Within DFT-r2SCAN, Mo3PbO8 (space group Immm) is found to have a cell volume V of 301.4 Å³ and a number of formula units Z of 2.

wurtzite HgTe (space group P63mc) was studied in Stillinger-Weber (force field), where its volume of the conventional unit cell (Z = 2) equals 134.8 Å³.

Within PET-OMat-S (machine-learned potential), Hf3Ru2NiGa2Al (space group Amm2) is found to have a cell volume V of 296.0 Å³, a number of atoms in the cell of 18 and a volume per atom of 16.44 Å³.

Within DFT-PBE, La2CuAu2 (space group P4/mbm) is found to have a cell volume V (Z = 2) of 256.9 Å³ and a volume per atom of 25.69 Å³.

YNbO4 (space group I41md) was studied in PET-OMat-S (machine-learned potential), where its unit-cell volume equals 326.9 Å³ and its number of atoms in the cell equals 24.

Within DFT-PBEsol, Li2ZnBrCl3 (space group Cm) is found to have a unit cell volume of 329.2 Å³ and a number of atoms in the cell of 14.

NbCu2Co (space group P4/mmm) was studied in DFT-HSE06, where its conventional cell volume equals 51.65 Å³ and its number of atoms in the cell equals 4.

Within DFT-r2SCAN, Hf2Sb (space group I4/mmm) is found to have a unit-cell volume of 130.0 Å³ and a number of formula units Z of 2.